Calculated properties

Ni3 Sb1 in Pm-3m, cubic
functional: PBEsol
unit cell volume (4 atoms): 49.86 Å³

cubic strontium stannate
functional: PBEsol
unit cell volume (5 atoms): 66.98 Å³

Cs1 Na1 Se1 in P4/nmm, tetragonal
functional: r2SCAN+rVV10
cell volume (Z = 2): 196.7 Å³
volume per atom: 32.79 Å³

Mg3HgS3Te in Pmm2
functional: rSCAN
volume of the conventional unit cell: 204.8 Å³
number of formula units Z: 1
volume per atom: 25.60 Å³

T-yttrium niobate
functional: MACE-MPA-0 (machine-learned potential)
cell volume V (Z = 4): 311.2 Å³

Li2GeF6 (lithium hexafluorogermanate) in P-31m, trigonal
functional: TM
unit cell volume (Z = 1): 85.71 Å³

H4 Li2 Mg1 in I4/mmm, tetragonal
functional: PBEsol
unit-cell volume (Z = 2): 143.8 Å³
volume per atom: 10.27 Å³

Si3 Sn1 in P-4m2, tetragonal
functional: PBE
cell volume: 95.57 Å³
number of atoms in the cell: 4